Computed values

Task: estimate the DFT-r2SCAN result for In5Y3O12 (space group #230).
Answer: gap slope with pressure 21.9 meV/GPa, calculated gap slope with log volume -3.10 eV, calculated least direct gap slope with log volume -3.10 eV and hydrostatic bulk modulus 142 GPa

Q: What does DFT-r2SCAN give for AlMn2Ge2 (space group #194)?
A: The net moment is 0.00 μB per atom.

Task: estimate the DFT (LDA) result for HgP2 (space group #194) (under 4 GPa) (remark: doubtful: it relaxed to a cell whose proportions differ from the given one's by over 8%).
Answer: volume 17.9 Å³ per atom

In experiments on TaCl5 (C2/m), the formation enthalpy is -859 kJ/mol (monoclinic, 298 K).
Task: estimate the r²SCAN, corrected for spin-orbit coupling result for TaCl5 (space group #12).
Answer: energy of formation -1.59 eV per atom

Task: estimate the PET-MAD-S 1.6 (machine-learned potential) result for AlGa3Sb2As2 (space group #25) (remark: without LO-TO splitting).
Answer: top optical phonon 353 cm⁻¹

Task: estimate the PET-MAD-S 1.6 (machine-learned potential) result for C15 Laves phase V2Ta.
Answer: lowest optical phonon at the zone centre (negative if imaginary) 146.4 cm⁻¹

Q: What does DFT-HSE06 give for AlCoBe4 (space group #216)?
A: The calculated band gap is 0.64 eV.

Task: estimate the r²SCAN+rVV10 result for AlGaNa2Se4 (space group #82).
Answer: electron density of states mass 0.25 m_e, effective density of conduction states at 300 K 3.1e+18 per cm³, distance to the next conduction band 1.03 eV, hole mass 0.72 m_e, hole density of states mass 0.75 m_e and effective density of valence states at 300 K 1.6e+19 per cm³

Task: estimate the r²SCAN+rVV10 result for the fcc Au(111)/orthorhombic NdRhO3(100) interface.
Answer: shortest distance across 2.18 Å and interface dipole 0.640 eV

Task: estimate the DFT-HSE06 result for Co2Ca2Ge2C (space group #12).
Answer: volume 16.4 Å³ per atom

Q: What does DFT-r2SCAN give for Pd4B (space group #15)?
A: The unscreened plasma energy of free electrons is 5.28 eV, the least unscreened plasma energy over polarisations is 4.93 eV, the lowest plasmon is 23.72 eV, the plasmonic quality −ε1/ε2 at 633 nm is 0.48, the sunlight absorbed by an opaque piece is 35 % and the daylight through a 10 nm film is 30 %.

Q: What does PET-OMat-S (machine-learned potential) give for a Li substitutional on Ni (Li(Ni)) (next to 1 Co and 11 Ni) in Ni8Co (space group #139) (substituted fraction x = 1/24)?
A: The substitution energy is 0.05 eV.